Simulation summary

| formula | space group | functional | result |
|---|---|---|---|
| CaF2-type platinum dialuminide | - | PET-OMAD-S (machine-learned potential) | conventional cell volume 204.9 Å³; number of atoms in the cell 12 |
| In2MoO6 | I-42m | PET-OMAD-S (machine-learned potential) | conventional cell volume (Z = 2) 232.0 Å³; volume per atom 12.89 Å³ |
| magnesium germanium nitride (MgGeN2) | I-42d | r²SCAN | unit-cell volume (Z = 4) 187.5 Å³ |
| KBiF4 | P4/mmm | PBEsol | unit cell volume (Z = 1) 97.57 Å³ |
| Cu2SSe3SiZn | Cm | PET-OMat-S+D3(BJ) (machine-learned potential) | cell volume 320.1 Å³; number of formula units Z 2 |
| GeS5Sc2Sn | R3m | rVV10 | unit cell volume (hexagonal axes, Z = 3) 625.8 Å³; volume per atom 23.18 Å³ |
| Ac2NiPd | Pmma | r²SCAN | unit-cell volume 215.0 Å³; number of atoms in the cell 8 |
| 2H-silicon carbide | - | PBEsol | volume of the conventional unit cell (4 atoms) 41.43 Å³; volume per atom 10.36 Å³ |